[PBEsol] GaAl3P3As (space group Pmm2, orthorhombic): lowest optical phonon at the zone centre (negative if imaginary) = 81.85 cm⁻¹, mean linear thermal expansion coefficient at 300 K = 3.499 10⁻⁶/K, mean Grüneisen parameter at 300 K = 0.514, heat capacity at constant pressure at 300 K = 170.72 J/(mol K), entropy at 298.15 K = 193.76 J/(mol K)